Q: What does r²SCAN give for Y4Sc7ZrO16 [Pm]?
A: The formation energy is -3.6 eV per atom.

Q: What does HSE06 give for Mg2Pt2ZnIn [P-4m2]?
A: The formation energy is -0.6 eV per atom.

Task: estimate the LDA result for Au2ZnSiSeTe3 [P1] (remark: doubtful: it includes the strain energy of another functional's geometry).
Answer: formation energy 0.0 eV per atom

Q: What does r²SCAN give for TlSO3Cl [R-3m]?
A: The formation energy is -1.2 eV per atom.